{"formula": "PdNb3S6", "sg": "P6322", "xc": "DFT (r2SCAN)", "density [g/cm³]": 5.28}
{"formula": "Sr2CuPd3P4", "sg": "P-4m2", "case": "(001) plane strained biaxially by +3%, remaining dimensions unchanged", "xc": "vdW-DF-C09", "remark": "doubtful", "density of states within about 0.2 eV of the Fermi level [states/eV per atom]": 0.406}
{"formula": "AgCdInS3", "sg": "Cm", "xc": "HSE06+SOC", "undoped conductivity over relaxation time (best conducting, 900 K) [×10¹⁸ per Ω m s]": 0.0044, "undoped conductivity over relaxation time (second, 900 K) [×10¹⁸ per Ω m s]": 0.0029, "undoped conductivity over relaxation time (third, 900 K) [×10¹⁸ per Ω m s]": 0.0026}
{"formula": "CaMg(PO4)F", "sg": "C2/c", "case": "free holes", "xc": "r2SCAN+SOC", "remark": "The holes are so heavy that they may hop rather than move in bands, which the calculation assumes", "Seebeck coefficient at 300 K (doping 1e+18 per cm³) [μV/K]": 813, "Seebeck coefficient at 300 K (doping 1e+19 per cm³) [μV/K]": 615, "Seebeck coefficient at 300 K (doping 1e+20 per cm³) [μV/K]": 417, "Seebeck coefficient at 300 K (doping 1e+21 per cm³) [μV/K]": 221}
{"formula": "LaMo2B6", "sg": "Immm", "xc": "DFT (r2SCAN)", "width of hyperbolic range [eV]": 0.00, "mean interband ε2 from 800 to 2500 nm": 39}
{"formula": "DyIr2Si2", "sg": "I4/mmm", "xc": "DFT (r2SCAN)", "resistivity rise at 300 K [% per K]": 0.38, "resistivity at 77 K [μΩ cm]": 2.9, "resistivity of 8nm wire along best of three axes at 300 K [μΩ cm]": 22, "current weighted mean free path at 300 K [nm]": 10, "Drude lifetime at 300 K [fs]": 13, "electronic thermal conductivity by Wiedemann Franz at 300 K [W/(m K)]": 40}
{"formula": "BiIn2SnSe4", "sg": "P2/m", "xc": "r2SCAN+rVV10", "electrons per atom (filled shells, Sn 5s)": 1.8, "band centre from the Fermi level (filled shells, Sn 5s) [eV]": -6.23, "electrons per atom (filled shells, Sn 5p)": 1.8, "electrons per atom (filled shells, Se 4p)": 4.5, "band centre from the Fermi level (filled shells, Se 4p) [eV]": -3.50}
{"formula": "Zn2SeTe", "sg": "Cm", "case": "I substituting for Se (site 2 of 2), 25% I", "xc": "WC", "theoretical widest gap near the Fermi level [eV]": 0.895, "theoretical gap between filled and empty levels [eV]": 0.000, "lab value": "undoped ZnSe0.5Te0.5 (alloy, F-43m): band gap 2.12 eV"}
{"formula": "LaTe2", "sg": "P21/c", "xc": "DFT (r2SCAN)", "lowest optical phonon at the zone centre (negative if imaginary) [cm⁻¹]": 14.07}
{"formula": "FeOCl", "sg": "Pmmn", "xc": "hybrid DFT (HSE06)", "theoretical least direct gap [eV]": 2.94}
{"formula": "MnPt7Si2", "sg": "I4/mmm", "case": "uniaxial strain ε = -1% along [001]", "xc": "PBEsol+DMFT", "largest lasting moment of a d shell in the paramagnet [μB]": 4.044, "largest instantaneous moment of a d shell [μB]": 4.137}
{"formula": "CrVO4", "sg": "P21", "xc": "r2SCAN+U", "Curie temperature [K]": 46, "mean field temperature [K]": 67, "Curie Weiss temperature [K]": 67, "magnon bandwidth [meV]": 20, "spin wave stiffness [meV Å²]": 27, "exchange stiffness [pJ/m]": 0.55}